## orthorhombic VGaF3 (space group Imma)
r²SCAN+U results
largest altermagnetic band splitting: 0.05 eV
average altermagnetic spin splitting: 0.007 eV
E(lowest non-altermagnetic order) − E(lowest altermagnetic order): 5.6 meV per magnetic atom